| compound | space group | case | functional | bulk modulus B [GPa] | expt. |
|---|---|---|---|---|---|
| Cu2MnInS4 | I-42m | - | r²SCAN | 72 | - |
| CsCu4Sn2 | R-3m | - | r2SCAN+rVV10 | 52 | - |
| AlCrF6 | R-3 | - | r2SCAN+U | 43 | - |
| SrPdSn3 | I4mm | - | GGA-PBEsol | 66 | - |
| BaSr3SbAsO | I4mm | - | r²SCAN | 43 | - |
| LaCuS2 | P21/c | - | r²SCAN | 71 | - |
| InAsO4 | I41/amd | - | GGA-PBEsol | 140 | - |
| Ti3Mn3N | Fd-3m | - | GGA-PBEsol | 230 | - |
| Ca3MoO6 | R-3 | - | r²SCAN | 117 | - |
| Sr2Sc2O5 | P4/mmm | - | r²SCAN | 123 | - |
| SnTiSe2Te2 | P2/m | - | rVV10 | 31 | - |
| La4Co5Ru | C2/m | - | GGA-PBEsol | 92 | - |
| VCoNiRh | Pmmm | - | r²SCAN | 216 | - |
| MnPt6In | P4/mmm | - | r²SCAN | 222 | - |
| BaCaGe | Pnma | - | r²SCAN | 32 | - |
| FePSe | P21/c | - | r²SCAN | 150 | - |
| EuZn2As2 | P-3m1 | - | r²SCAN | 63 | - |
| Na2AlBO4 | I-4 | spin polarisation off | r²SCAN | 112 | - |
| W2MoRu | Fm-3m | - | PET-OMAD-S (machine-learned potential) | 294 | - |
| Ca3Sc4Bi4 | Immm | - | r²SCAN | 49 | - |
| Ba8Pt3Ag | R-3m | - | r2SCAN+rVV10 | 14 | - |
| BaHfBi2 | R-3m | - | r2SCAN+rVV10 | 51 | - |
| SrLaAgSe2S | Cmcm | - | r2SCAN+rVV10 | 52 | - |
| rock-salt CaSe | Fm-3m | - | r²SCAN | 52 | bulk modulus = 49 GPa (rock-salt) |